LaPt in Cmcm | PET-MAD (a learned potential that was trained on r2SCAN), at its own relaxed structure and not DFT's | cell volume V (8 atoms): 200.7 Å³ | volume per atom: 25.09 Å³
Ba2Ca2P2O in I4/mmm | r2SCAN | volume of the conventional unit cell: 361.6 Å³ | number of formula units Z: 2